First-principles data

HSE06 with spin–orbit coupling run on Mo1 Se2 Te4 W2 [P3m1] finished: Seebeck tensor component S_aa at 300 K without doping = -189 μV K⁻¹, Seebeck tensor component S_aa at 600 K without doping = -129 μV K⁻¹, Seebeck tensor component S_aa at 900 K without doping = -123 μV K⁻¹
HSE06 with spin–orbit coupling run on As1 In1 Se3 [C2/m] finished: undoped thermopower at 600 K with ∇T along the direction of best electrical conduction = -197 μV K⁻¹, undoped thermopower at 900 K with ∇T along the direction of best electrical conduction = -163 μV K⁻¹, undoped Seebeck coefficient along the second-best conducting direction at 600 K = -815 μV K⁻¹, undoped Seebeck coefficient along the second-best conducting direction at 900 K = -564 μV K⁻¹
r2SCAN with spin–orbit coupling run on Ca4AsNSe [I4mm] finished: Seebeck tensor component S_aa at 600 K without doping = -360 μV K⁻¹, Seebeck tensor component S_aa at 900 K without doping = -252 μV K⁻¹, undoped thermopower at 600 K with ∇T along c = 9 μV K⁻¹, undoped thermopower at 900 K with ∇T along c = -17 μV K⁻¹
HSE06 with spin–orbit coupling run on Ba1 F1 Sc1 Se2 [P4/mmm] finished: Seebeck tensor component S_aa at 900 K without doping = -162 μV K⁻¹
HSE06 with spin–orbit coupling run on Se2 Te1 [P-3m1] finished: Seebeck tensor component S_aa at 300 K without doping = -122 μV K⁻¹, Seebeck tensor component S_aa at 600 K without doping = -38 μV K⁻¹, Seebeck tensor component S_aa at 900 K without doping = -17 μV K⁻¹, undoped thermopower at 300 K with ∇T along c = -35 μV K⁻¹, undoped thermopower at 600 K with ∇T along c = 39 μV K⁻¹, undoped thermopower at 900 K with ∇T along c = 74 μV K⁻¹
r2SCAN with spin–orbit coupling run on As3 Ga3 In2 S3 [Pmm2] finished: Seebeck coefficient S of the undoped material at 900 K = -555 μV K⁻¹
HSE06 with spin–orbit coupling run on Hg3 S4 Zn1 [P-43m] finished: Seebeck coefficient S of the undoped material at 600 K = -617 μV K⁻¹, Seebeck coefficient S of the undoped material at 900 K = -384 μV K⁻¹
r2SCAN with spin–orbit coupling run on YCuMgSe3 [P21/m] (remark: The undoped crystal's own electrons and holes change the coefficient by 10 μV/K or more up to 10¹⁸ per cm³ at 900 K, and the second set's often at heavier doping and lower temperature too. Those values hang on the gap, and on giving electrons and holes the same relaxation time. r2SCAN usually makes a gap too narrow) finished: Seebeck coefficient S of the undoped material at 600 K = -315 μV K⁻¹, Seebeck coefficient S of the undoped material at 900 K = -248 μV K⁻¹
r2SCAN with spin–orbit coupling run on As1 B2 P1 [I-42d] finished: Seebeck coefficient S of the undoped material at 600 K = -116 μV K⁻¹, Seebeck coefficient S of the undoped material at 900 K = -46 μV K⁻¹
HSE06 with spin–orbit coupling run on Ag1 Bi1 S1 Se1 [P6_3mc] finished: Seebeck tensor component S_aa at 600 K without doping = -539 μV K⁻¹, Seebeck tensor component S_aa at 900 K without doping = -340 μV K⁻¹, undoped thermopower at 600 K with ∇T along c = 303 μV K⁻¹, undoped thermopower at 900 K with ∇T along c = 289 μV K⁻¹
r2SCAN with spin–orbit coupling run on Ba1 Ge3 Mg4 [P4/mmm] (remark: The undoped crystal's own electrons and holes change the coefficient by 10 μV/K or more up to 10²⁰ per cm³ at 300 K, up to 10²¹ at 600 K and up to 10²¹ at 900 K, and the second set's often at heavier doping and lower temperature too. Those values hang on the overlap, and on giving electrons and holes the same relaxation time. r2SCAN can close a real gap. HSE06 gives these bands no gap) finished: Seebeck tensor component S_aa at 300 K without doping = 36 μV K⁻¹, Seebeck tensor component S_aa at 600 K without doping = 45 μV K⁻¹, Seebeck tensor component S_aa at 900 K without doping = 38 μV K⁻¹, undoped thermopower at 300 K with ∇T along c = 21 μV K⁻¹
HSE06 with spin–orbit coupling run on Bi1 In1 Te1 [Pnma] finished: undoped thermopower at 300 K with ∇T along c = -475 μV K⁻¹, undoped thermopower at 600 K with ∇T along c = -191 μV K⁻¹, undoped thermopower at 900 K with ∇T along c = -142 μV K⁻¹